Formula, Space group, Functional, Remark, Magnetic moment [μB/formula unit]
YbB4, P4/mbm, r2SCAN, the magnetic order is undecided, 0.00
GaTiAsO6, P321, HSE06, -, 0.00
hexagonal MoTeSe, P6_3mc, rev-vdW-DF2, -, 0.00
cubic lead iron niobium oxide (Pb2FeNbO6), Fm-3m, TPSS, not the ground state, 5.00
monoclinic Ga3Mn3PtPd2Ba3, Cm, HSE12s, another spin order may be lower, 12.88
monoclinic sodium thallium iron bromide (NaTlFe2Br8), C2/m, r²SCAN+U+rVV10, -, 0.00
Ruddlesden–Popper Sn2Ba3O7, -, r2SCAN, -, 0.00
tetragonal Ba-Sn compound Ba3Sn2, P4_32_12, r²SCAN+rVV10, -, 0.00
monoclinic lithium niobium oxide (LiNb2O5), C2/m, HSE06, -, 0.00
monoclinic Sn4Ir2GeSi, P2_1, LDA, -, 0.00
arsenopyrite-type RuSbTe, P21/c, r2SCAN, -, 0.00
PrSeF, P4/nmm, r2SCAN, other calculations of this phase find no net moment, 2.00